DFT results

We ran PBE+D3(BJ) on VLiNBr (P-6m2, #187) and found that its volume of the unit cell (8 atoms) is 99.16 Å³.
When Y2NiSi2 (C2/m) is calculated with SevenNet-l3i5 (machine-learned potential), the volume of the unit cell is 379.7 Å³ and the number of formula units Z is 4.
We ran AM05 on Au2Cu3In (P-62m) and found that its volume of the unit cell (Z = 1) is 91.31 Å³ and its volume per atom is 15.22 Å³.
We ran DFT (PBEsol) on AuZrGe (P-6m2, #187) and found that its volume of the unit cell is 107.2 Å³, its number of formula units Z is 2 and its volume per atom is 17.87 Å³.
When MoHfSr2O6 (Fm-3m, #225) is calculated with DFT (r2SCAN), the volume of the unit cell (40 atoms) is 528.0 Å³.
We ran DFT (r2SCAN) on WMoHf4Si4 (P4/m, #83) and found that its volume of the unit cell is 165.5 Å³ and its number of formula units Z is 1.
When Al2B2SbP3 (Fmm2) is calculated with PET-OMat-S (machine-learned potential), the volume of the unit cell is 565.6 Å³ and the number of formula units Z is 4.
We ran DFT (r2SCAN) on HgKCO3F (P-6m2, #187) and found that its volume of the unit cell (7 atoms) is 103.5 Å³.
When orthorhombic NiGe (Pnma) is calculated with DFT (LDA), the volume of the unit cell (8 atoms) is 101.3 Å³.
We ran MACE-MPA-0 (machine-learned potential) on ordered PbTe0.25S0.75 (Pm-3m, #221) and found that its volume of the unit cell (8 atoms) is 236.7 Å³.
When Aurivillius-phase Nb2Bi2SrO9 (Cmc21, #36) is calculated with DFT (r2SCAN), the volume of the unit cell is 778.4 Å³ and the number of atoms in the cell is 56.
We ran SevenNet-l3i5 (machine-learned potential) on wurtzite Si0.5Ge0.5 and found that its volume of the unit cell (4 atoms) is 87.69 Å³.
When YIn2GaN4 (Pm) is calculated with r2SCAN+SOC, the volume of the unit cell (8 atoms) is 120.0 Å³ and the volume per atom is 15.00 Å³.
When AlB3N3As (P-6m2, #187) is calculated with DFT (LDA), the volume of the unit cell is 107.9 Å³ and the number of atoms in the cell is 8.
We ran MACE-MPA-0 (machine-learned potential) on AgY (Pm-3m) and found that its volume of the unit cell (Z = 1) is 48.75 Å³ and its volume per atom is 24.38 Å³.
We ran MACE-MPA-0 (machine-learned potential) on UPt2In (Fm-3m) (remark: not the ground state) and found that its volume of the unit cell is 321.1 Å³ and its number of atoms in the cell is 16.